First-principles data

formula  symmetry  functional  remark  result
HfSnO4  Cmmm, no. 65  DFT-r2SCAN  -  conventional cell volume 148.2 Å³; number of atoms in the cell 12
LiMnSb  P4/nmm, no. 129  DFT-r2SCAN  -  conventional cell volume 126.0 Å³; number of formula units Z 2
HfZrTi2Ge2Si6  C2, no. 5  DFT-PBEsol  -  conventional cell volume 368.5 Å³; number of formula units Z 2
BeCdSn2P4  I-4, no. 82  DFT-r2SCAN  -  conventional cell volume 360.6 Å³; number of formula units Z 2
Hf6CoSb2  P-62m, no. 189  DFT-r2SCAN  -  conventional cell volume 183.5 Å³; number of formula units Z 1
Ca2SnO4  I4/mmm  M06-SX  -  conventional cell volume (Z = 2) 192.9 Å³
ordered NBr0.5Cl0.5  R3m, no. 160  r²SCAN+D4  -  conventional cell volume (hexagonal axes) 350.4 Å³; number of atoms in the cell 12; volume per atom 29.20 Å³
Mg2CuN2  C2/m, no. 12  r²SCAN+rVV10  -  conventional cell volume (20 atoms) 249.0 Å³
Nb2TaC3  Immm  r²SCAN+SOC  -  conventional cell volume 134.4 Å³; number of atoms in the cell 12
CuFeF6  R-3, no. 148  r²SCAN+U  -  conventional cell volume (hexagonal axes, 24 atoms) 285.6 Å³; volume per atom 11.90 Å³
Ti4CrAlN2  P-6m2  MACE-MPA-0 (machine-learned potential)  -  conventional cell volume 102.8 Å³; number of atoms in the cell 8; volume per atom 12.85 Å³
In3GaAl2Sb6  Cm, no. 8  SevenNet-l3i5+D3(BJ) (machine-learned potential)  -  conventional cell volume (24 atoms) 762.6 Å³
Sr2Si3O8  P2_1/c, no. 14  DFT-r2SCAN  -  conventional cell volume (52 atoms) 750.4 Å³
cobalt distannide  I4/mcm, no. 140  r²SCAN+rVV10  -  conventional cell volume 213.5 Å³; number of atoms in the cell 12; volume per atom 17.79 Å³
Ho3As2S  Immm, no. 71  r²SCAN+rVV10  -  conventional cell volume (Z = 2) 271.6 Å³
Sc3ZnO  Cmcm, no. 63  DFT-r2SCAN  -  conventional cell volume (Z = 4) 332.2 Å³
EuBi2O4Br  P4/mmm, no. 123  DFT-PBE  -  conventional cell volume 146.8 Å³; number of formula units Z 1
La8RhAu5  I-4  DFT-r2SCAN  -  conventional cell volume 810.6 Å³; number of formula units Z 2
chalcopyrite CuGaSe2  I-42d  DFT-PBE  -  conventional cell volume (Z = 4) 365.2 Å³
Ba4Mg2B3C9O15N9  P1  DFT-HSE06  -  conventional cell volume 485.1 Å³; number of formula units Z 1
Ge3Si3N8  Imm2, no. 44  DFT-PBEsol  -  conventional cell volume 255.0 Å³; number of formula units Z 2
ordered Al0.75Ga0.25P  P-43m, no. 215  revPBE  -  conventional cell volume (8 atoms) 170.8 Å³
IrAuCu2  R3m  N12  -  conventional cell volume (hexagonal axes, Z = 3) 166.3 Å³
CaCePd2As2  Pmma  PET-OMat-S (machine-learned potential)  -  conventional cell volume (12 atoms) 255.7 Å³
HfTe  P-6m2, no. 187  SevenNet-0 (machine-learned potential)  -  conventional cell volume (2 atoms) 46.84 Å³
BiSb3Se4Te2  R3m, no. 160  rVV10  -  conventional cell volume (hexagonal axes) 914.7 Å³; number of atoms in the cell 30
vacancy-ordered double perovskite cesium tellurium bromide  Fm-3m, no. 225  PET-MAD-S 1.6 (machine-learned potential)  -  conventional cell volume 1348 Å³; number of atoms in the cell 36
ordered Sn0.2Si0.8C  I-4m2, no. 119  PET-MAD-S 1.6 (machine-learned potential)  -  conventional cell volume (20 atoms) 227.6 Å³; volume per atom 11.38 Å³
PtPbSbO6  P312, no. 149  r²SCAN+rVV10  -  conventional cell volume 118.8 Å³; number of formula units Z 1
RhAl2Cu2  P4/m  PET-MAD-S 1.6 (machine-learned potential)  doubtful: it relaxed to a cell whose proportions differ from the given one's by over 8%  conventional cell volume (10 atoms) 127.6 Å³
CaMgVI6  P312, no. 149  rVV10  -  conventional cell volume 321.7 Å³; number of atoms in the cell 9; volume per atom 35.74 Å³
La3Cu3Sn2Se2  I2_13, no. 199  DFT-r2SCAN  -  conventional cell volume (Z = 4) 924.0 Å³; volume per atom 23.10 Å³